Computed values

Gd4Te3Se4 in C2/m, no. 12
functional: r²SCAN+rVV10
net magnetic moment: 0.00 μB/atom

ilmenite-type LiAsO3 in R-3, no. 148, at 300 K
functional: r2SCAN meta-GGA
lattice thermal conductivity within one 100 nm grain (a): 17 W/(m K)
lattice thermal conductivity within one 100 nm grain (b): 17 W/(m K)
lattice thermal conductivity within one 100 nm grain (c): 4.6 W/(m K)

Sb2Se3 in Fdd2, no. 43
functional: r²SCAN + SOC
remark: The undoped crystal's own electrons and holes change the coefficient by 10 μV/K or more up to 10¹⁸ per cm³ at 300 K, up to 10¹⁹ at 600 K and up to 10²⁰ at 900 K, and the second set's often at heavier doping and lower temperature too. Those values, of which some even have their sign reversed, hang on the gap, and on giving electrons and holes the same relaxation time. r2SCAN usually makes a gap too narrow. HSE06 gives these bands a gap of 0.39 eV
undoped Seebeck coefficient (a, 300 K): -55 μV/K
undoped Seebeck coefficient (a, 600 K): -68 μV/K
undoped Seebeck coefficient (a, 900 K): -99 μV/K
undoped Seebeck coefficient (b, 300 K): -25 μV/K
undoped Seebeck coefficient (b, 600 K): -17 μV/K
undoped Seebeck coefficient (b, 900 K): -25 μV/K

LaPtGa5 intermetallic in P4/mmm, no. 123
functional: r2SCAN meta-GGA
volume: 19.8 Å³/atom

iridium antimonide IrSb3 in Im-3, no. 204
functional: HSE06 + SOC
undoped conductivity over relaxation time (600 K): 0.0029 ×10¹⁸ per Ω m s
undoped conductivity over relaxation time (900 K): 0.064 ×10¹⁸ per Ω m s

PdPtAu6 intermetallic in P4/mmm, no. 123
functional: r2SCAN meta-GGA
unscreened plasma energy of free electrons: 6.97 eV
lowest plasmon: 23.72 eV
plasmonic quality −ε1/ε2 at 633 nm: 0.50
sunlight absorbed by an opaque piece: 34 %
daylight through a 10 nm film: 31 %
width of hyperbolic range: 0.00 eV

Ba2Sr6RhIn in Fm-3m
functional: r2SCAN meta-GGA
formation energy: -0.15 eV/atom

rhombohedral double perovskite Ba2BiTaO6, point defect Pd(Bi), 1 in 4
functional: DFT (PBEsol)
computed gap between filled and empty levels: 0.000 eV

ScRuGe in Pnma
functional: r2SCAN meta-GGA
plasma frequency: 3.19 eV
rms Fermi velocity: 2.68 ×10⁵ m/s
resistivity times mean free path: 14.0 ×10⁻¹⁶ Ω m²
lowest plasma frequency: 2.33 eV
highest plasma frequency: 4.03 eV
resistivity times mean free path along best axis: 9.56 ×10⁻¹⁶ Ω m²

KAu4Sn6 intermetallic in Fddd, no. 70
functional: r2SCAN meta-GGA
mean Bader basin volume (K): 19.9 Å³
mean Bader basin volume (Au): 26.2 Å³
mean Bader basin volume (Sn): 24.4 Å³

Si3N4 glass, point defect F(i)
functional: HSE06 hybrid DFT
remark: this method failed its lab check in oxides; a learned potential made the glass; the carrier often lies away from the defect
standard deviation over sites of the transition level above valence band (0/-1): 0.19 eV

Sc4Ru3Au in P4/mmm
functional: r2SCAN meta-GGA
colour CIELAB (L*): 73
colour CIELAB (a*): 6
colour CIELAB (b*): 7
colour CIELAB (C*): 9

La2(SeO3)3 in Pnma, no. 62, point defect Mg(La), in the growth that favours it most
functional: r²SCAN with HSE06 band edges
remark: further charges may be stable
formation energy with Fermi level at valence band top (charge +1): 1.73 eV
formation energy with Fermi level at valence band top (charge 0): 2.42 eV
formation energy with Fermi level at valence band top (charge -1): 3.54 eV

Cd3HgS2Te2 in P3m1, -1% uniaxial strain along [0001]
functional: DFT-LDA
energy relative to the unstrained cell: 0.569 meV/atom
uniaxial stress, positive in tension: -0.625 GPa

scandium indium zirconium selenide Sc3In3ZrSe8 in R-3m, no. 166, at 300 K
functional: r²SCAN+rVV10
frequency below which heat is carried (50%): 55 cm-1
frequency below which heat is carried (90%): 219 cm-1

Na3U3SnS8 in R-3m
functional: HSE06 hybrid DFT
computed band gap: 0.70 eV

RbKSi6As6 in Pm, no. 6
functional: r²SCAN+rVV10
volume: 25.7 Å³/atom

InSn2Te2Se in Imm2, no. 44
functional: r2SCAN meta-GGA
shear modulus: 17 GPa
Young's modulus: 43 GPa

neodymium copper germanide Nd3Cu4Ge4 in Immm, no. 71, (100) facet, outermost layer Nd3Cu4Ge4, subsurface Nd3Cu4Ge4
functional: r2SCAN meta-GGA
work function: 3.88 eV

Sc6As2Se3S in C2/m
functional: r2SCAN meta-GGA
unscreened plasma energy of free electrons: 3.41 eV
least unscreened plasma energy over polarisations: 2.83 eV
lowest plasmon: 18.22 eV
sunlight absorbed by an opaque piece: 54 %
daylight through a 10 nm film: 63 %
width of hyperbolic range: 0.00 eV

YAsTe in Pnma, no. 62, at 300 K
functional: r²SCAN+rVV10
lattice thermal conductivity within one 100 nm grain (a): 3.6 W/(m K)
lattice thermal conductivity within one 100 nm grain (b): 5.2 W/(m K)
lattice thermal conductivity within one 100 nm grain (c): 2.9 W/(m K)

RbCdTiCl6 in Cc
functional: r²SCAN+U+rVV10
net magnetic moment: 0.11 μB/atom

strontium ytterbium iridium oxide Sr3YbIrO6 in R-3c, no. 167
functional: r2SCAN meta-GGA
energy above hull: 0.0 meV/atom
cohesive energy: 5.56 eV/atom
density: 7.72 g/cm³
formation energy with spin-orbit coupling: -2.701 eV/atom

Ta4Nb4Tc intermetallic in I4/mmm, no. 139
functional: r2SCAN meta-GGA
formation energy: -0.14 eV/atom